Computed values

SrGe(PO4)2 (space group C2/c) by r²SCAN -> strongest infrared line 955 cm-1, strongest infrared line's intensity 2141 km/mol, total infrared intensity 8762 km/mol, highest polar longitudinal frequency 1230 cm-1
HgCr$_{2}$O$_{4}$ (mercury chromite) (space group Fd$\bar{3}$m) by r²SCAN+U and HSE06 -> strongest infrared line 458 cm-1, strongest infrared line's intensity 3507 km/mol, total infrared intensity 5018 km/mol, highest polar longitudinal frequency 663 cm-1
CaAg$_{2}$F$_{6}$ (space group P$\bar{1}$) by r²SCAN+rVV10 and HSE06 -> strongest infrared line 297 cm-1, strongest infrared line's intensity 510 km/mol, total infrared intensity 2194 km/mol
Nd$_{3}$FeO$_{6}$ (space group Cmc2$_{1}$) by r²SCAN+U and HSE06 -> strongest infrared line 303 cm-1, strongest infrared line's intensity 1122 km/mol, total infrared intensity 8001 km/mol, highest polar longitudinal frequency 657 cm-1
Li$_{6}$FeCl$_{8}$ (space group I4/mmm) by r²SCAN+U and HSE06 -> strongest infrared line 193 cm-1, strongest infrared line's intensity 2819 km/mol, total infrared intensity 4609 km/mol, highest polar longitudinal frequency 374 cm-1
Sr$_{2}$CoIrO$_{6}$ (space group P$\bar{1}$) by r²SCAN+U and HSE06 -> strongest infrared line 608 cm-1, strongest infrared line's intensity 1518 km/mol, total infrared intensity 10004 km/mol, highest polar longitudinal frequency 739 cm-1
Na$_{4}$TeO$_{5}$ (space group P$\bar{1}$) by r²SCAN -> strongest infrared line 614 cm-1, strongest infrared line's intensity 501 km/mol, total infrared intensity 3834 km/mol, highest polar longitudinal frequency 706 cm-1
MgZn$_{7}$O$_{8}$ (space group P3m1) by r²SCAN -> strongest infrared line 405 cm-1, strongest infrared line's intensity 4322 km/mol, total infrared intensity 8026 km/mol, highest polar longitudinal frequency 604 cm-1
RbCuF3 (space group I4/mcm) by r²SCAN and HSE06 -> strongest infrared line 488 cm-1, strongest infrared line's intensity 311 km/mol, total infrared intensity 946 km/mol, highest polar longitudinal frequency 542 cm-1
Ni$_{15}$Ti$_{4}$O$_{24}$ (space group P$\bar{3}$m1) by r²SCAN+U and HSE06 -> strongest infrared line 622 cm-1, strongest infrared line's intensity 7537 km/mol, total infrared intensity 30636 km/mol, highest polar longitudinal frequency 799 cm-1
MgV$_{4}$O$_{8}$ (space group C2) by r²SCAN+U and HSE06 -> strongest infrared line 440 cm-1, strongest infrared line's intensity 2333 km/mol, total infrared intensity 11474 km/mol, highest polar longitudinal frequency 755 cm-1
PrTaO$_{4}$ (praseodymium orthotantalate) (space group P2$_{1}$/c) by r²SCAN -> strongest infrared line 304 cm-1, strongest infrared line's intensity 908 km/mol, total infrared intensity 8359 km/mol, highest polar longitudinal frequency 844 cm-1
K$_{4}$BeAs$_{2}$ (space group R$\bar{3}$m) by r²SCAN+rVV10 and r²SCAN -> strongest infrared line 796 cm-1, strongest infrared line's intensity 506 km/mol, total infrared intensity 1132 km/mol, highest polar longitudinal frequency 810 cm-1
Sn$_{3}$O$_{4}$ (tritin tetroxide) (space group P2$_{1}$/c) by r²SCAN+rVV10 and r²SCAN -> strongest infrared line 454 cm-1, strongest infrared line's intensity 1920 km/mol, total infrared intensity 6017 km/mol, highest polar longitudinal frequency 684 cm-1
SrSF (space group Cmce) by r²SCAN -> strongest infrared line 218 cm-1, strongest infrared line's intensity 154 km/mol, total infrared intensity 632 km/mol, highest polar longitudinal frequency 348 cm-1
Ag$_{2}$Zr$_{3}$OF$_{12}$ (space group R$\bar{3}$m) by r²SCAN -> strongest infrared line 328 cm-1, strongest infrared line's intensity 1279 km/mol, total infrared intensity 7389 km/mol, highest polar longitudinal frequency 690 cm-1
VBr$_{3}$ (vanadium(III) bromide) (space group P$\bar{1}$) by r²SCAN+U+rVV10 and HSE06 -> strongest infrared line 239 cm-1, strongest infrared line's intensity 321 km/mol, total infrared intensity 698 km/mol, highest polar longitudinal frequency 321 cm-1
ZnAl2GeN4 (space group I-42m) by r²SCAN -> strongest infrared line 670 cm-1, strongest infrared line's intensity 3491 km/mol, total infrared intensity 7505 km/mol, highest polar longitudinal frequency 858 cm-1
BaMnO$_{2}$Se (space group Cmcm) by r²SCAN and HSE06 -> strongest infrared line 446 cm-1, strongest infrared line's intensity 2241 km/mol, total infrared intensity 3329 km/mol, highest polar longitudinal frequency 669 cm-1
CdGe$_{2}$O$_{5}$ (space group P$\bar{1}$) by r²SCAN -> strongest infrared line 705 cm-1, strongest infrared line's intensity 822 km/mol, total infrared intensity 5511 km/mol, highest polar longitudinal frequency 846 cm-1
Cd$_{2}$GeSiAs$_{4}$ (space group I$\bar{4}$) by r²SCAN+rVV10 and r²SCAN -> strongest infrared line 381 cm-1, strongest infrared line's intensity 520 km/mol, total infrared intensity 1515 km/mol, highest polar longitudinal frequency 389 cm-1
MnCr$_{2}$Se$_{4}$ (space group C2/m) by r²SCAN and PBEsol+U -> strongest infrared line 245 cm-1, strongest infrared line's intensity 519 km/mol, total infrared intensity 1735 km/mol, highest polar longitudinal frequency 284 cm-1
C3HO6Tb (space group Pnma) by r²SCAN+rVV10 and r²SCAN -> strongest infrared line 1650 cm-1, strongest infrared line's intensity 2041 km/mol, total infrared intensity 6730 km/mol, highest polar longitudinal frequency 3145 cm-1
AgAsO$_{3}$ (space group C2/m) by r²SCAN -> strongest infrared line 508 cm-1, strongest infrared line's intensity 735 km/mol, total infrared intensity 2995 km/mol, highest polar longitudinal frequency 735 cm-1
BaH$_{2}$TeO$_{2}$F$_{4}$ (space group Pmn2$_{1}$) by r²SCAN -> strongest infrared line 3468 cm-1, strongest infrared line's intensity 1450 km/mol, total infrared intensity 5697 km/mol, highest polar longitudinal frequency 3545 cm-1
red zinc diphosphide by r²SCAN -> strongest infrared line 231 cm-1, strongest infrared line's intensity 55.6 km/mol, total infrared intensity 222 km/mol, highest polar longitudinal frequency 481 cm-1